YGa₂AlN₄ in I-4 was studied in r2SCAN, where its cell volume (16 atoms) equals 201.5 Å³.

BaZrO₃ in I4/mcm was studied in r²SCAN+SOC, where its cell volume equals 297.3 Å³ and its number of atoms in the cell equals 20.

Mg₃Co₉Si₁₆O₃₉(CN)F₉ in P1 was studied in r²SCAN+U+rVV10, where its cell volume equals 921.2 Å³ and its number of atoms in the cell equals 78.

Within r2SCAN, Y₂Mg₄C₃Se in P2₁/c is found to have a cell volume (80 atoms) of 1509 Å³.

Within B3LYP, ErVO4 in I41/amd is found to have a cell volume (24 atoms) of 318.5 Å³.

Ag₄HF₃ in Pm-3m was studied in HSE06, where its cell volume equals 118.0 Å³, its number of atoms in the cell equals 8 and its volume per atom equals 14.76 Å³.

Cs₂KVBr₆ in Fm-3m was studied in r²SCAN+U+rVV10, where its cell volume (Z = 4) equals 1402 Å³ and its volume per atom equals 35.06 Å³.

YPd₂Sn₂ in P4/nmm was studied in PBEsol, where its cell volume (Z = 2) equals 211.5 Å³.

Within PBEsol, Al₆Sb₅As in Cm is found to have a cell volume of 676.3 Å³ and a number of formula units Z of 2.

CuNiO2 in C2/m was studied in r2SCAN, where its cell volume (Z = 2) equals 82.52 Å³ and its volume per atom equals 10.32 Å³.

Within r2SCAN, AgIn₂AsS₂ in Cmc2₁ is found to have a cell volume (Z = 4) of 621.1 Å³.

Within PET-OMat-S (machine-learned potential), TiW₃N₂ in Imm2 is found to have a cell volume of 146.9 Å³ and a number of formula units Z of 2.

AlGeSb in P-3m1 was studied in BLYP, where its cell volume equals 182.3 Å³ and its number of formula units Z equals 2.

TiGa₂F₈ in C2/m was studied in PET-MAD-S 1.6 (machine-learned potential), where its cell volume equals 293.0 Å³, its number of formula units Z equals 2 and its volume per atom equals 13.32 Å³.

PbSO₃ in P2₁/m was studied in r²SCANh, where its cell volume (10 atoms) equals 146.6 Å³.

Within r²SCAN+rVV10, LiBiO₃ in C2/m is found to have a cell volume of 509.2 Å³ and a number of atoms in the cell of 40.

Nb₃C₂ in P6₃/mmc was studied in r2SCAN, where its cell volume equals 134.3 Å³, its number of formula units Z equals 2 and its volume per atom equals 13.43 Å³.

Mo6IrPt in Pm-3 was studied in r2SCAN, where its cell volume (Z = 1) equals 123.7 Å³ and its volume per atom equals 15.47 Å³.

Co₃Pt₂Al₃ in R-3m was studied in EAM (force field), where its cell volume (hexagonal axes) equals 316.1 Å³ and its number of formula units Z equals 3.

Cs₂KMg₂F₇ in I4/mmm was studied in r2SCAN, where its cell volume equals 382.6 Å³ and its number of formula units Z equals 2.

Within MACE-MPA-0 (machine-learned potential), Sc₂GaN₃ in Immm is found to have a cell volume (12 atoms) of 130.3 Å³.

Cu₂CdSnSe₃S in Cm was studied in r2SCAN, where its cell volume equals 378.7 Å³ and its number of formula units Z equals 2.

MnB₂ in P6/mmm was studied in PBEsol, where its cell volume equals 22.29 Å³ and its number of atoms in the cell equals 3.

Within LAK, Ge₃SiO₈ in Cmmm is found to have a cell volume of 219.4 Å³ and a number of formula units Z of 2.

Within PET-OMAD-S (machine-learned potential), SiGe in I-4m2 is found to have a cell volume of 255.2 Å³ and a number of formula units Z of 6.

Within r2SCAN, SbTeSe in C2/m is found to have a cell volume of 382.4 Å³ and a number of formula units Z of 4.

CaNiAg4 in P-6m2 was studied in r²SCAN+rVV10, where its cell volume (Z = 1) equals 114.2 Å³ and its volume per atom equals 19.03 Å³.

Pt₆In₈Si in R-3 was studied in AM05, where its cell volume (hexagonal axes) equals 873.3 Å³, its number of formula units Z equals 3 and its volume per atom equals 19.41 Å³.

Within LDA, Sn₂PbSi in R3m is found to have a cell volume (hexagonal axes, Z = 3) of 373.7 Å³.

Within OFR2, Hf₂ZrN₂ in R-3m is found to have a cell volume (hexagonal axes) of 207.8 Å³, a number of formula units Z of 3 and a volume per atom of 13.85 Å³.

BaRh₃Al₂ in P6/mmm was studied in r²SCAN+SOC, where its cell volume (6 atoms) equals 109.6 Å³.

C14 TiMn₂ was studied in BEEF-vdW, where its cell volume equals 152.9 Å³ and its number of formula units Z equals 4.